r²SCAN run on Sc2Fe17C2 (C2/m) finished: n(Sc 3d) per atom summed over filled states = 1.8, scandium 3d band centre (filled states only, Fermi level at zero) = -2.12 eV, n(Fe 3d) per atom summed over filled states = 6.7, iron 3d band centre (filled states only, Fermi level at zero) = -2.61 eV, n(C 2p) per atom summed over filled states = 3.5, carbon 2p band centre (filled states only, Fermi level at zero) = -4.65 eV
r²SCAN+U run on Zn2NiTa2O8 (C2/c) finished: effective valence band density of states (300 K) = 1.2e+20 cm⁻³, valence-band separation Ev1 − Ev2 within the VBM spin channel = 0.00 eV, separation of the valence-band edges of the two spin channels = 0.25 eV
DD-RSH-CAM run on tetragonal SrZnPF (P4/nmm), Li(Sr) finished: charge-state transition level (0/-) referenced to the VBM = 0.05 eV, charge-state transition level (0/-) under the CBM = 2.20 eV
r²SCAN+rVV10 run on trigonal P₂TeO₆F₂ (P3̄) finished: E_exf = 12.5 meV Å⁻², exfoliation energy per atom = 26 meV per atom, depth of the monolayer valence band maximum below the vacuum level = 7.51 eV
r²SCAN+U run on trigonal BiCoRuO₆ (P312), for T = 600 K finished: frequency ω at which the normalized cumulative κL reaches 50% = 69 cm⁻¹, frequency ω at which the normalized cumulative κL reaches 90% = 306 cm⁻¹
GW (G0W0@HSE06) run on orthorhombic InGa₃PAs₃ (Pmm2) finished: calculated electronic band gap = 1.49 eV
HSEsol run on L21 NbRu₂Al, Mo(Nb), 1 out of 8 finished: electronic density of states near the Fermi level (within about 0.4 eV) = 0.158 states/eV per atom
GGA-PBEsol run on monoclinic manganous carbonate (P2/c), (001) slab, 11.6 Å thick film (remark: not the ground state) finished: E_vac − E_VBM = 5.15 eV